First-principles data

crystal	space group	method	result
NaScPd6O8	Pm-3, no. 200	DFT (PBEsol)	cell volume 183.6 Å³; number of formula units Z 1
low-temperature Ni3Sn2	-	DFT (PBEsol)	unit cell volume (20 atoms) 293.2 Å³
OsRu2Pd4	C2/m, no. 12	hybrid DFT (HSE06)	conventional cell volume (Z = 2) 198.0 Å³; volume per atom 14.14 Å³
LiNi5	Cmmm	DFT (PBEsol)	unit cell volume (Z = 2) 124.7 Å³